{"compound": "Au3FeSc4", "space_group": "P4/mmm", "method": "r²SCAN", "interband ε2 (3 eV)": 8.1, "interband ε2 (5 eV)": 7.5}
{"compound": "Zr3RhPt2In2Al", "space_group": "Amm2", "method": "r²SCAN", "interband ε2 (0.5 eV)": 21, "interband ε2 (0.75 eV)": 32, "interband ε2 (1 eV)": 21, "interband ε2 (1.25 eV)": 19, "interband ε2 (1.5 eV)": 22, "interband ε2 (2 eV)": 26}
{"compound": "Al7Ag2Y2Sr", "space_group": "R-3m", "method": "r²SCAN", "interband ε2 (0.5 eV)": 43, "interband ε2 (0.75 eV)": 34, "interband ε2 (1 eV)": 26, "interband ε2 (1.25 eV)": 27, "interband ε2 (1.5 eV)": 26, "interband ε2 (2 eV)": 26}
{"compound": "Al2AgSr", "space_group": "R3m", "method": "r²SCAN", "interband ε2 (3 eV)": 11, "interband ε2 (5 eV)": 4.1}
{"compound": "LaNi3", "space_group": "R-3m", "method": "r²SCAN", "interband ε2 (0.5 eV)": 72, "interband ε2 (0.75 eV)": 50, "interband ε2 (1 eV)": 53, "interband ε2 (1.25 eV)": 40, "interband ε2 (1.5 eV)": 33, "interband ε2 (2 eV)": 26}
{"compound": "Ga3ZnMg12", "space_group": "P4/mmm", "method": "r²SCAN", "interband ε2 (0.5 eV)": 98, "interband ε2 (0.75 eV)": 46, "interband ε2 (1 eV)": 40, "interband ε2 (1.25 eV)": 48, "interband ε2 (1.5 eV)": 38, "interband ε2 (2 eV)": 15}
{"compound": "Ga4LaNa", "space_group": "P-6m2", "method": "r²SCAN", "interband ε2 (0.5 eV)": 3.0, "interband ε2 (0.75 eV)": 5.4, "interband ε2 (1 eV)": 22, "interband ε2 (1.25 eV)": 43, "interband ε2 (1.5 eV)": 47, "interband ε2 (2 eV)": 40}
{"compound": "Al3AgLa12", "space_group": "P4/mmm", "method": "r²SCAN", "interband ε2 (0.5 eV)": 73, "interband ε2 (0.75 eV)": 52, "interband ε2 (1 eV)": 49, "interband ε2 (1.25 eV)": 41, "interband ε2 (1.5 eV)": 34, "interband ε2 (2 eV)": 27}
{"compound": "AlCo2", "space_group": "Cmmm", "method": "r²SCAN", "interband ε2 (0.5 eV)": 45, "interband ε2 (0.75 eV)": 20, "interband ε2 (1 eV)": 20, "interband ε2 (1.25 eV)": 25, "interband ε2 (1.5 eV)": 29, "interband ε2 (2 eV)": 14}
{"compound": "Al3PtCa2", "space_group": "R-3m", "method": "r²SCAN", "interband ε2 (3 eV)": 5.0, "interband ε2 (5 eV)": 6.8}
{"compound": "In3Zr5Mg", "space_group": "P63/mcm", "method": "r²SCAN", "interband ε2 (3 eV)": 17, "interband ε2 (5 eV)": 9.4}
{"compound": "Ga5In2Mg4", "space_group": "P2/m", "method": "r²SCAN", "interband ε2 (0.5 eV)": 213, "interband ε2 (0.75 eV)": 123, "interband ε2 (1 eV)": 76, "interband ε2 (1.25 eV)": 46, "interband ε2 (1.5 eV)": 32, "interband ε2 (2 eV)": 16}
{"compound": "Ga3RhSc3", "space_group": "C2/m", "method": "r²SCAN", "interband ε2 (3 eV)": 11, "interband ε2 (5 eV)": 10}
{"compound": "InOs2Pa2", "space_group": "P4/mbm", "method": "r²SCAN", "interband ε2 (0.5 eV)": 109, "interband ε2 (0.75 eV)": 72, "interband ε2 (1 eV)": 54, "interband ε2 (1.25 eV)": 50, "interband ε2 (1.5 eV)": 41, "interband ε2 (2 eV)": 30}
{"compound": "BaRuGe", "space_group": "P4/nmm", "method": "r2SCAN+rVV10", "interband ε2 (0.5 eV)": 6.1, "interband ε2 (0.75 eV)": 24, "interband ε2 (1 eV)": 38, "interband ε2 (1.25 eV)": 27, "interband ε2 (1.5 eV)": 17, "interband ε2 (2 eV)": 12}
{"compound": "Y2Rh2Cu", "space_group": "C2/c", "method": "r²SCAN", "interband ε2 (0.5 eV)": 42, "interband ε2 (0.75 eV)": 40, "interband ε2 (1 eV)": 34, "interband ε2 (1.25 eV)": 29, "interband ε2 (1.5 eV)": 23, "interband ε2 (2 eV)": 21}